We ran r²SCAN on Sc2Au4Zn5 (Fmmm) (remark: metallic, and in good metals electrons carry most of the heat) and found that its B/G is 2.75, its vl is 4.01 km/s, its S-wave velocity VS is 1.99 km/s, its average elastic wave velocity vm is 2.23 km/s, its T_Debye is 254 K and its glass limit of κ_lat is 0.65 W m-1 K-1.

We ran r2SCAN+rVV10 on SbAsTe3 (C2/m) (at a temperature of 300 K) and found that its intragrain lattice thermal conductivity along a for a grain size of 100 nm is 0.49 W m-1 K-1, its κL ∥ b (within one 100 nm grain) is 1.5 W m-1 K-1 and its grain-interior phonon thermal conductivity parallel to c at 100 nm grain size is 0.87 W m-1 K-1.

When MgTa2N4 (Cmcm) is calculated with r²SCAN, the mh* along a is 0.39 mₑ, the effective hole mass along the crystallographic c axis is 0.57 mₑ and the hole effective mass along the b axis is 0.58 mₑ.

We ran r2SCAN+U on LaTi(PO4)2 (C2) and found that its spontaneous electric polarisation (Ps) is 13.1 μC/cm2 and its switching energy barrier ΔE (upper limit) is 3.6 meV/atom.

We ran r²SCAN on Y3Zn3In2 (Cmcm) and found that its magnetization is 0.038 T and its spin polarization at the Fermi level is 22 %.

We ran r2SCAN+rVV10 on SbO2H5Cl6 (C2/c) and found that its theoretical minimum direct energy gap is 2.28 eV and its theoretical SOC-corrected band gap is 2.28 eV.

We ran r²SCAN on Sr3Rh2Zn (R-3c) (remark: metallic, and in good metals electrons carry most of the heat) and found that its B/G is 2.26, its vl is 3.74 km/s, its S-wave velocity VS is 1.98 km/s, its average elastic wave velocity vm is 2.21 km/s, its T_Debye is 217 K and its glass limit of κ_lat is 0.47 W m-1 K-1.

When Mg4Zn3O7 (I4/mmm) is calculated with r²SCAN (remark: doubtful: two programs disagree under PBEsol), the harmonic average of the effective mass of holes over crystal directions is 0.831 mₑ.

We ran HSE on Mn5Si3O12 garnet and found that its enthalpy of formation is -2.36 eV per atom.

When CaCO3 (P6_3/mmc) is calculated with DD-r2SCANH, the Eg^dir − Eg (DD-r2SCANH) is 0.00 eV.

We ran r²SCAN on ScRh2IrB (P4/mmm) and found that its 400–700 nm absorption cross section per volume of a sphere in water in the small-particle limit is 9.2 μm²/μm³ and its 700–1350 nm absorption cross section per volume of a sphere in water in the small-particle limit is 3.6 μm²/μm³.

We ran r2SCAN+rVV10 on PtOF2 (C2/m) and found that its net magnetization is 0.00 μB/atom.

We ran r2SCAN with HSE06's shift on glassy SnO2-In2O3-ZnO (molar ratio 57.3:17:25.7) (remark: a learned potential made the glass) and found that its n at 633 nm is 2.083.

We ran r2SCAN+U on SrMnF6 (Fm-3m) and found that its net magnetization is 0.00 μB/atom.

When MnCrSnO6 (P4_2nm) is calculated with r2SCAN+U shifted to the HSE06 gap, the static refractive index n(0) is 2.52, the electronic dielectric constant is 6.34, the n(589 nm) is 2.82, the birefringence in the long-wavelength limit is 0.039, the Δn at 589 nm is 0.001 and the photon energy hν at the 1 per micron onset of direct absorption is 2.31 eV.

When monolayer WSe2 on Tl(0001) is calculated with r2SCAN+rVV10, the unrelaxed work of separation W_sep is 0.428 J m-2, the interlayer spacing at the contact is 3.27 angstrom, the contact work function is 3.56 eV and the vacuum-level shift ΔE_vac upon sheet adsorption is 0.339 eV.

When InAs is calculated with r2SCAN+rVV10, the mass density is 5.60 g/cc, the energy above the convex hull of competing phases is -274 meV/atom and the atomisation energy per atom is 3.21 eV per atom. Measurements on it find a density of 5.67 g/cm³ (zincblende, 300 K) and a cohesive energy of 145 kcal/mol.

When Ni5InSe (P4/mmm) is calculated with r²SCAN, the width of the hyperbolic region is 0.00 eV and the average interband ε₂ between 800 and 2500 nm is 52.

When holes in DyAs (Fm-3m) is calculated with HSE, the S at carrier concentration 1e+18 cm⁻³ and T = 300 K is -6 μV/K, the S at carrier concentration 1e+19 cm⁻³ and T = 300 K is -6 μV/K, the S at carrier concentration 1e+20 cm⁻³ and T = 300 K is -5 μV/K and the S at carrier concentration 1e+21 cm⁻³ and T = 300 K is 14 μV/K.

When Mn7FeO10Cl3 (Fm-3m) is calculated with HSE, the largest absolute integrated magnetization in any Mn atomic sphere is 4.52 Bohr magnetons and the largest absolute integrated magnetization in any Fe atomic sphere is 4.08 Bohr magnetons.

When LaScAu2Ga2 (P-3m1) is calculated with r²SCAN, the enthalpy of formation is -0.87 eV per atom.

We ran r2SCAN+U on Ba2AlCr2F11 (P3_2) and found that its ab-plane effective electron mass is 36 mₑ and its electron effective mass along c is 18 mₑ.

When TaIr2 (Pnma) is calculated with DFT-LDA, the mass density is 21.10 g/cc, the energy above the convex hull of competing phases is 47 meV/atom and the electronic DOS g(EF) is 0.54 per eV per atom.

We ran r²SCAN on HfNb2Mo3 (P4/mmm) and found that its G-modulus is 50.5 GPa, its elastic modulus is 140 GPa, its negative ratio of transverse to axial strain is 0.38, its mass density is 10.5 g/cc, its B is 198 GPa and its universal anisotropy index (5G_V/GR + KV/KR − 6) is 0.95.